the RPA on formation and cohesion (on PBEsol's orbitals) predicts that Al2CuNi in Cmmm, #65 has a formation energy from exact exchange plus RPA correlation (EXX+RPA) of -0.43 eV/atom.
the RPA on formation and cohesion (on PBEsol's orbitals) predicts that anti-Ruddlesden–Popper Ca4As2O has a formation energy from exact exchange plus RPA correlation (EXX+RPA) of -1.86 eV/atom and a RPA cohesive energy of 3.87 eV/atom.
the RPA on formation and cohesion (on PBEsol's orbitals) gives Zn2PtLa in Cmcm, #63 a formation energy from exact exchange plus RPA correlation (EXX+RPA) of -0.69 eV/atom.
the RPA on formation and cohesion (on PBEsol's orbitals) gives vanadium diphosphide in C2/m, #12 a formation energy from exact exchange plus RPA correlation (EXX+RPA) of -0.64 eV/atom and a RPA cohesive energy of 4.56 eV/atom.
the RPA on formation and cohesion (on PBEsol's orbitals) predicts that dinickel silicide in P-62m, #189 has a formation energy from exact exchange plus RPA correlation (EXX+RPA) of -0.45 eV/atom. In the lab, Ni2Si (Pnma) shows a formation enthalpy of -33.6 kcal/mol, or -0.486 eV/atom (298 K).
the RPA on formation and cohesion (on PBEsol's orbitals) predicts that D019 Rh3Mo has a formation energy from exact exchange plus RPA correlation (EXX+RPA) of -0.28 eV/atom and a RPA cohesive energy of 5.94 eV/atom.
the RPA on formation and cohesion (on PBEsol's orbitals) gives rubidium iodate in R3m, #160 a formation energy from exact exchange plus RPA correlation (EXX+RPA) of -1.00 eV/atom and a RPA cohesive energy of 2.80 eV/atom.
the RPA on formation and cohesion (on PBEsol's orbitals) predicts that Zn2PtSc in Pmmn, #59 has a formation energy from exact exchange plus RPA correlation (EXX+RPA) of -0.72 eV/atom.